crystal, method, remark, result
I-4 Zr3Te(101) on R-3m PdCoO2(01-12), r²SCAN+rVV10, -, work of separation W_sep 3.21 J/m²; closest atomic contact across the interface 2.02 Å; contact potential difference Φ(Zr3Te) − Φ(PdCoO2) -1.66 eV
hexagonal Yb3Si5(10-10)/monoclinic As2Te3(100), r²SCAN+rVV10, this method failed a lab check: work of separation, work of separation W_sep 1.10 J/m²
P-3m1 PtSe2(0001) on R-3m MgB9N(0001), r²SCAN+rVV10, this method failed a lab check: work of separation, work of separation W_sep 0.76 J/m²
Pm-3m LiTl(110) on Fm-3m LaBi(100), r²SCAN+rVV10, -, work of separation W_sep 0.833 J/m²; closest atomic contact across the interface 2.81 Å; contact potential difference Φ(LiTl) − Φ(LaBi) -0.106 eV
Fd-3m Si(111) on R-3c TeO3(10-11), r²SCAN+rVV10, -, work of separation W_sep 4.42 J/m²; closest atomic contact across the interface 1.61 Å; interface dipole -0.909 eV
"cubic RuAl(110)/antiperovskite Ti3AlN(100), lattice match 2", r²SCAN+rVV10, -, work of separation W_sep 4.08 J/m²; closest atomic contact across the interface 2.49 Å; contact potential difference Φ(RuAl) − Φ(Ti3AlN) 0.679 eV
Pnnm PtGe2(110) on R-3m LiCoO2(10-14), r²SCAN+rVV10, this method failed a lab check: work of separation, work of separation W_sep 1.01 J/m²
CsCl-type HoHg(110)/monoclinic AlNbO4(110), r²SCAN+rVV10, this method failed a lab check: work of separation, work of separation W_sep 1.94 J/m²
InSe(0001) (P63/mmc)/cubic CeO2(111), r²SCAN+rVV10, -, work of separation W_sep 0.43 J/m²; closest atomic contact across the interface 3.40 Å; interface dipole -0.38 eV
rhombohedral PdCoO2(0001)/cubic CoSi2(111), r²SCAN+rVV10, -, work of separation W_sep 4.93 J/m²; closest atomic contact across the interface 2.21 Å; contact potential difference Φ(PdCoO2) − Φ(CoSi2) -0.749 eV
Ti(0001) on Ta-ended Ta2N(10−11) (ε-Fe2N structure), r²SCAN+rVV10, this method failed its lab check, work of separation W_sep 4.98 J/m²; work of adhesion (capped at twice the metal surface energy) 4.81 J/m²; Young–Dupré contact angle 0 °
L12 ScRh3(100)/trigonal La2O3(0001), r²SCAN+rVV10, this method failed a lab check: work of separation, work of separation W_sep 1.61 J/m²
tetragonal Pd4Se(100)/ilmenite-type CaSnO3(10-14), r²SCAN+rVV10, this method failed a lab check: work of separation, work of separation W_sep 1.25 J/m²
cubic PtAl(111)/hexagonal GaS(0001), r²SCAN+rVV10, this method failed a lab check: work of separation, work of separation W_sep 0.770 J/m²
cubic InAs(110)/cubic GeTe(110), r²SCAN+rVV10, -, work of separation W_sep 0.76 J/m²; closest atomic contact across the interface 2.76 Å; interface dipole -0.16 eV
cubic Ge(110)/tetragonal CdSnP2(110), r²SCAN+rVV10, -, work of separation W_sep 1.95 J/m²; closest atomic contact across the interface 2.34 Å; interface dipole 0.08 eV
hexagonal Ta2AlC(0001)/body-centered tetragonal In(101), r²SCAN+rVV10, -, work of separation W_sep 3.12 J/m²; closest atomic contact across the interface 2.92 Å; contact potential difference Φ(Ta2AlC) − Φ(In) 1.27 eV
Pnma SrIn2O4(001) on Fm-3m CsH(100), r²SCAN+rVV10, -, work of separation W_sep 0.87 J/m²; closest atomic contact across the interface 1.97 Å; interface dipole 2.28 eV
β-KBiS2(11-20)/orthorhombic Ag2SiO3(001), r²SCAN+rVV10, -, work of separation W_sep 1.16 J/m²; closest atomic contact across the interface 2.15 Å; interface dipole -1.23 eV
cubic ZrN(100)/cubic LaZn(100), r²SCAN+rVV10, -, work of separation W_sep 2.06 J/m²; closest atomic contact across the interface 2.05 Å; contact potential difference Φ(ZrN) − Φ(LaZn) -1.85 eV